{"formula": "ordered Ga0.5Al0.5N", "sg": "I-42d", "xc": "r2SCAN", "rms displacement of Ga along c at 298 K [angstrom]": 0.058, "298 K rms displacement ⟨u_⊥c²⟩^(1/2) of gallium atoms [angstrom]": 0.057, "rms displacement of Al along c at 298 K [angstrom]": 0.057, "298 K rms displacement ⟨u_⊥c²⟩^(1/2) of aluminum atoms [angstrom]": 0.057, "rms displacement of N along c at 298 K [angstrom]": 0.061, "298 K rms displacement ⟨u_⊥c²⟩^(1/2) of nitrogen atoms [angstrom]": 0.060}
{"formula": "Cu1 Lu1 Y2", "sg": "P4/mmm", "case": "at the lattice parameters of LaY2Cu", "xc": "HSE06", "theoretical energy band gap [eV]": 0.00}